DFT results

| Compound | Symmetry | System | Functional | Result | expt. |
|---|---|---|---|---|---|
| ordered In0.375Ga0.625P0.25As0.75 | No. 160 | - | mBEEF | calculated band gap 0.24 eV | - |
| MgSi2B12 | No. 62 | hydrogen interstitial | r2SCAN with HSE06 band edges | transition level above valence band (+1/-1) 1.83 eV; transition level below conduction band (+1/-1) 0.80 eV | - |
| MgGeO3 | No. 51 | - | rev-vdW-DF2 | density 4.198 g/cm³; mean distance to the nearest neighbour 1.812 Å; lattice constant a 8.062 Å; lattice constant b 3.012 Å; lattice constant c 4.722 Å; shortest distance from Mg to another atom 1.989 Å | MgGeO3 (ilmenite, R-3): density 4.97 g/cm³ |
| CeAu2Al2 | No. 129 | - | r2SCAN | rms displacement along one axis at 0 K (Ce) 0.037 Å; rms displacement along one axis at 0 K (Au) 0.035 Å; rms displacement along one axis at 0 K (Al) 0.053 Å | - |